Calculations on rhombohedral hafnium zirconium vanadium hydride HfZrV2H8 (R-3m) with LDA (remark: doubtful) yield a largest spin moment on one atom of 0.000 μB.
With r²SCAN, we obtain for hexagonal gadolinium beryllium silicide GdBeSi (P-6m2) a shear modulus of 82.4 GPa and a Young's modulus of 191 GPa.
With r²SCAN, we obtain for Zr2V3Ir (P63/mmc) a formation energy of -0.45 eV/atom.
Calculations on LiZnHB2O5 (P1) with HSE06 yield a computed least direct gap of 6.22 eV, a density of 2.89 g/cm³ and an energy above competing phases of 40 meV/atom.